Q: What does r2SCAN+rVV10 give for Cs4KCuO2S [#123]?
A: The electric field gradient (EFG) Vzz at cesium nuclei is -19.8 ×10²¹ V/m², the ηQ(Cs) is 0.33, the magnitude of the Cs quadrupole coupling constant is 1.64 MHz, the highest ν_NQR(Cs) is 0.347 MHz, the electric field gradient (EFG) Vzz at potassium nuclei is -8.46 ×10²¹ V/m² and the ηQ(K) is 0.00.

Q: What does r2SCAN meta-GGA give for BaNi2In2 [#129]?
A: The electric field gradient (EFG) Vzz at barium nuclei is -0.33 ×10²¹ V/m², the ηQ(Ba) is 0.00, the magnitude of the Ba quadrupole coupling constant is 1.89 MHz and the highest ν_NQR(Ba) is 0.946 MHz.

Q: What does r2SCAN meta-GGA give for MgAg7Ga2Sn2 [#65]?
A: The electric field gradient (EFG) Vzz at magnesium nuclei is 0.14 ×10²¹ V/m², the ηQ(Mg) is 0.26, the magnitude of the Mg quadrupole coupling constant is 0.677 MHz, the highest ν_NQR(Mg) is 0.200 MHz, the electric field gradient (EFG) Vzz at gallium nuclei is 0.42 ×10²¹ V/m² and the ηQ(Ga) is 0.19.

Task: estimate the r2SCAN meta-GGA result for Pd5Cu2Al [#55].
Answer: electric field gradient (EFG) Vzz at copper nuclei -0.79 ×10²¹ V/m², ηQ(Cu) 0.97, magnitude of the Cu quadrupole coupling constant 4.21 MHz, highest ν_NQR(Cu) 2.41 MHz, electric field gradient (EFG) Vzz at aluminum nuclei 1.27 ×10²¹ V/m² and ηQ(Al) 0.51

Task: estimate the r2SCAN+U result for NaTl2Cr3F12 [#12].
Answer: electric field gradient (EFG) Vzz at sodium nuclei -1.26 ×10²¹ V/m², ηQ(Na) 0.29, magnitude of the Na quadrupole coupling constant 3.17 MHz, highest ν_NQR(Na) 1.61 MHz, electric field gradient (EFG) Vzz at thallium nuclei -10.2 ×10²¹ V/m² and ηQ(Tl) 0.13

Q: What does r2SCAN+rVV10 give for FrNaS [#129]?
A: The electric field gradient (EFG) Vzz at sulfur nuclei is 0.47 ×10²¹ V/m², the ηQ(S) is 0.00, the magnitude of the S quadrupole coupling constant is 0.795 MHz and the highest ν_NQR(S) is 0.398 MHz.

Task: estimate the r2SCAN meta-GGA result for Zr3WMn8 [#1].
Answer: electric field gradient (EFG) Vzz at tungsten nuclei 7.21 ×10²¹ V/m² and ηQ(W) 0.19

Task: estimate the r2SCAN meta-GGA result for Mg2CoN2 [C2/m].
Answer: electric field gradient (EFG) Vzz at cobalt nuclei -2.73 ×10²¹ V/m², ηQ(Co) 0.45, magnitude of the Co quadrupole coupling constant 27.7 MHz and highest ν_NQR(Co) 5.82 MHz